compound; space group; functional; result
tetragonal Ba3BeN2O; P4/mmm; r2SCANh; "volume of the unit cell (7 atoms) 144.2 Å³; volume per atom 20.60 Å³"
monoclinic Ni7PtGeSi3; Pm; LDA; "volume of the unit cell (Z = 1) 132.6 Å³; volume per atom 11.05 Å³"
orthorhombic HfZrTi2N4; Pmmm; MACE-MPA-0 (machine-learned potential); "volume of the unit cell 87.57 Å³; number of atoms in the cell 8; volume per atom 10.95 Å³"
orthorhombic In2AlN3; Cmc2_1; PBE; "volume of the unit cell 335.4 Å³; number of atoms in the cell 24"
SnGe9; Cm; MACE-MPA-0 (machine-learned potential); "volume of the unit cell 488.4 Å³; number of atoms in the cell 20"
trigonal Ba2(CN2)F2; P-3m1; r2SCAN; "volume of the unit cell (7 atoms) 141.0 Å³; volume per atom 20.15 Å³"
Ta2PdSi2; Immm; PBEsol; "volume of the unit cell 148.6 Å³; number of atoms in the cell 10"
Sc3PbC; Pm-3m; r2SCAN; "volume of the unit cell 93.95 Å³; number of atoms in the cell 5"
orthorhombic TiMoP2; Imm2; r2SCAN; "volume of the unit cell (8 atoms) 118.0 Å³; volume per atom 14.75 Å³"
orthorhombic BiSeS; Cmc2_1; vdW-DF-cx; "volume of the unit cell (24 atoms) 614.2 Å³; volume per atom 25.59 Å³"
CaZnPb; P63mc; r2SCAN; "volume of the unit cell 148.7 Å³; number of atoms in the cell 6"
tetragonal La3In4Ge; I4/mcm; r2SCAN; "volume of the unit cell (Z = 4) 917.4 Å³; volume per atom 28.67 Å³"
monoclinic Ba3Ge2Si2Te; P2_1/m; r2SCAN+rVV10; "volume of the unit cell 1089 Å³; number of formula units Z 4; volume per atom 34.03 Å³"
tetragonal LaC2; -; HSEsol; volume of the unit cell (Z = 2) 99.36 Å³
rhombohedral Rh5PtB6; R32; MACE-MPA-0 (machine-learned potential); "volume of the unit cell (hexagonal axes) 371.3 Å³; number of formula units Z 3"
orthorhombic Pb7Sn8MoTe16; Fmm2; r2SCAN+rVV10; "volume of the unit cell 4140 Å³; number of formula units Z 4"
Nb5CrMn6; Immm; r2SCAN; volume of the unit cell (24 atoms) 328.0 Å³
orthorhombic Ca2PN3; Cmce; PET-OMAD-S (machine-learned potential); volume of the unit cell (Z = 8) 593.4 Å³
tetragonal BaMg4GeSi2; P4/mmm; BEEF-vdW; "volume of the unit cell (8 atoms) 185.6 Å³; volume per atom 23.20 Å³"
B2 NiMn; Pm-3m; PBE; volume of the unit cell (2 atoms) 24.89 Å³
triclinic CuAu2AsO4; P1; HSE06; "volume of the unit cell 129.9 Å³; number of atoms in the cell 8; volume per atom 16.24 Å³"
WGe63; P-43m; r2SCAN; "volume of the unit cell 1466 Å³; number of formula units Z 1"
monoclinic In4Sb4SeS3; Cm; r2SCAN+D3(BJ); "volume of the unit cell 752.8 Å³; number of formula units Z 2"
wurtzite InN; P63mc; B3LYP; "volume of the unit cell 63.90 Å³; number of atoms in the cell 4"
tetragonal HfV2CN2; I4mm; r2SCAN; volume of the unit cell (12 atoms) 120.0 Å³
cubic YLaIrZn; F-43m; PBEsol; "volume of the unit cell 350.6 Å³; number of formula units Z 4"
monoclinic HfSiO4; C2/m; PET-OMat-S (machine-learned potential); "volume of the unit cell (24 atoms) 294.4 Å³; volume per atom 12.27 Å³"
tetragonal Y2MoO2; I4/mmm; SevenNet-0 (machine-learned potential); "volume of the unit cell (Z = 2) 199.6 Å³; volume per atom 19.96 Å³"
monoclinic La2MgMnO6; C2/m; r2SCAN+U; volume of the unit cell (20 atoms) 233.4 Å³
trigonal Li3GdSb2; P-3m1; PET-OMat-S (machine-learned potential); "volume of the unit cell 130.3 Å³; number of atoms in the cell 6"
trigonal LiGeSbTe3; P3m1; r2SCANh; volume of the unit cell (Z = 1) 168.7 Å³
orthorhombic Sr2CaF6; Immm; PBEsol; volume of the unit cell (Z = 2) 270.3 Å³